Computed values

Calculations on 55Nb2O5·45TeO2 glass with r2SCAN+rVV10 (remark: a learned potential made the glass) yield a mean Born charge (Nb) of 6.27 e, a mean Born charge (O) of -2.46 e and a mean Born charge (Te) of 4.66 e.
With r2SCAN+rVV10, we obtain for AlAuSe2 in Ibam, No. 72 (evaluated at temperature T = 600 K) a median speed (heat carriers along the worst direction) of 0.90 km/s and a median lifetime (heat carriers along the worst direction) of 21 ps.
Calculations on BiLi2RbCl6 in R-3, No. 148 with DD-r2SCANH yield a computed band gap of 6.48 eV.
Calculations on NH4MnPO4·H2O in Pmn21, No. 31 with r2SCAN+U+rVV10 yield an energy above hull of 0.0 meV/atom and a density of 2.55 g/cm³. When it is measured, the density is 2.49 g/cm³ (orthorhombic).